crystal, space group, theory, electron polaron level depth (E_CBM − ε_pol) [eV], stabilization energy due to electron self-trapping [eV]
CsLa(CO₃)₂, C2/c, DFT (r2SCAN), 3.37, 0.95
ZnC6O8N2·2H2O, C2/c, r²SCAN+rVV10, 1.24, 0.61